DFT results

## AlO (#58)
r²SCAN results
energy of the self-trapped hole level above the valence band maximum: 1.10 eV
stabilisation energy of the self-trapped hole relative to the delocalised hole: 0.01 eV